Computed values

Within HSE06, LiBeP (space group P4/nmm) is found to have a unit cell volume (Z = 2) of 77.34 Å³.
gamma-gallium selenide was studied in r²SCAN+D3(BJ), where its unit cell volume (hexagonal axes) equals 294.0 Å³, its number of formula units Z equals 6 and its volume per atom equals 24.50 Å³.
Within r²SCAN+U, tetragonal TaVO$_5$ (space group P4/n) is found to have a unit cell volume (Z = 2) of 181.7 Å³.
Within r²SCAN+D3(BJ), hexagonal ordered InTe$_{0.5}$Se$_{0.5}$ (space group P$\bar{6}$m2) is found to have a unit cell volume (8 atoms) of 260.6 Å³ and a volume per atom of 32.58 Å³.
Within LAK, trigonal Ga$_2$NAs (space group P3m1) is found to have a unit cell volume of 69.95 Å³ and a number of atoms in the cell of 4.
Within r²SCAN+rVV10, BaLu2S4 (space group Pnma) is found to have a unit cell volume (Z = 4) of 683.2 Å³.
trigonal Au$_3$CdSn (space group P3m1) was studied in MACE-MPA-0 (machine-learned potential), where its unit cell volume (5 atoms) equals 110.5 Å³.
Hf3ZrC2 (space group Pm) was studied in r²SCAN, where its unit cell volume equals 99.11 Å³ and its number of atoms in the cell equals 6.
orthorhombic Ti$_4$In (space group Immm) was studied in GGA-PBEsol, where its unit cell volume (10 atoms) equals 174.9 Å³ and its volume per atom equals 17.49 Å³.
Cd2Al2Se5 (space group P-3m1) was studied in rVV10, where its unit cell volume (9 atoms) equals 229.1 Å³.
tetragonal USbTe (space group I4/mmm) was studied in PET-OMat-S (machine-learned potential), where its unit cell volume equals 338.0 Å³ and its number of atoms in the cell equals 12.
Within rVV10, monoclinic Ti$_2$NbMoSe$_8$ (space group Cm) is found to have a unit cell volume of 539.7 Å³ and a number of formula units Z of 2.
Within MACE-MPA-0 (machine-learned potential), monoclinic TaV$_2$Rh$_3$Ni$_6$ (space group C2/m) is found to have a unit cell volume (Z = 2) of 304.0 Å³.
Within PET-OMat-S (machine-learned potential), Hf3MoZr2C2N4 (space group Amm2) is found to have a unit cell volume (24 atoms) of 285.2 Å³.
cubic iridium monosilicide (IrSi) (space group P2$_1$3) was studied in r²SCAN, where its unit cell volume (8 atoms) equals 106.5 Å³.
Within r²SCAN, tetragonal Sc$_5$Hf$_5$Ni$_9$ (space group I$\bar{4}$) is found to have a unit cell volume of 620.5 Å³, a number of formula units Z of 2 and a volume per atom of 16.33 Å³.
rhombohedral Co$_2$CrTe$_6$ (space group R3) was studied in r²SCAN, where its unit cell volume (hexagonal axes) equals 629.9 Å³, its number of atoms in the cell equals 27 and its volume per atom equals 23.33 Å³.
monoclinic BaAuSi$_2$P$_3$ (space group P2$_1$/m) was studied in SevenNet-0 (machine-learned potential), where its unit cell volume equals 344.9 Å³, its number of atoms in the cell equals 14 and its volume per atom equals 24.64 Å³.
hexagonal Ba$_5$Ru$_2$O$_{10}$ (space group P6$_3$/mmc) was studied in r²SCAN, where its unit cell volume equals 552.2 Å³ and its number of atoms in the cell equals 34.
Ca4RuO6 (space group R-3c) was studied in GGA-PBEsol, where its unit cell volume (hexagonal axes, 66 atoms) equals 823.6 Å³ and its volume per atom equals 12.48 Å³.
orthorhombic Hg$_2$Zn$_3$S$_2$Te$_3$ (space group Imm2) was studied in r²SCAN+SOC, where its unit cell volume equals 542.5 Å³ and its number of formula units Z equals 2.
Within MACE-MPA-0 (machine-learned potential), monoclinic Ta$_2$Cu (space group P2$_1$/m) is found to have a unit cell volume of 97.36 Å³ and a number of formula units Z of 2.
monoclinic Cd$_3$MgS$_4$ (space group Cm) was studied in GGA-PBEsol, where its unit cell volume equals 387.6 Å³ and its number of formula units Z equals 2.
Within r²SCAN, BaPbHf2O6 (space group Cm) is found to have a unit cell volume (Z = 2) of 316.9 Å³ and a volume per atom of 15.84 Å³.
Within HSE06, triclinic In$_3$Au$_6$BiSb$_2$ (space group P1) is found to have a unit cell volume of 267.9 Å³ and a number of atoms in the cell of 12.
cubic MgScIrPb (space group F$\bar{4}$3m) was studied in GGA-PBEsol, where its unit cell volume (16 atoms) equals 291.9 Å³.
Within r²SCAN, triclinic Sc$_3$WN$_5$ (space group P$\bar{1}$) is found to have a unit cell volume of 430.9 Å³ and a number of formula units Z of 4.
Sr5NbV3O15 (space group P3m1) was studied in PET-OMAD-S (machine-learned potential), where its unit cell volume (Z = 1) equals 287.4 Å³.
tetragonal BeMgO$_2$ (space group I$\bar{4}$2d) was studied in LDA, where its unit cell volume equals 139.8 Å³ and its number of formula units Z equals 4.
monoclinic Eu$_2$Ca$_4$Sn$_5$Pb$_3$ (space group C2) was studied in MACE-MPA-0 (machine-learned potential), where its unit cell volume (28 atoms) equals 903.6 Å³.
Within r²SCAN, cubic Ag$_4$(SO$_4$)Te (space group P2$_1$3) is found to have a unit cell volume of 668.0 Å³ and a number of formula units Z of 4.
Within r²SCAN, monoclinic CsHgBeF$_6$ (space group C2) is found to have a unit cell volume of 318.4 Å³, a number of atoms in the cell of 18 and a volume per atom of 17.69 Å³.